DFT results

Formula & Symmetry & Functional & Result \\
\hline
Be₄SO₃ & #215 & r2SCAN+D4 & unit-cell volume (8 atoms) 68.12 Å³ \\
CsNa₂H₂F & #71 & r2SCAN+D3(BJ) & unit-cell volume (Z = 2) 217.5 Å³ \\
LaPd₂In & #194 & MS2 & unit-cell volume 173.1 Å³; number of atoms in the cell 8 \\
Zr₄Os₃Cl₂ & #115 & DFT (PBE) & unit-cell volume 189.7 Å³; number of formula units Z 1 \\